DFT results

Calculations on tetragonal LaIrP (space group I41md) with r²SCAN, quasi-harmonic to first order, at constant pressure, with the electrons' part, if any yield a CP (r²SCAN, T = 300 K) of 72.9 J/(mol K).
Calculations on hexagonal PaSc (space group P-6m2) with r²SCAN+rVV10, quasi-harmonic to first order, at constant pressure, with the electrons' part, if any yield a CP (r²SCAN, T = 300 K) of 51.0 J/(mol K).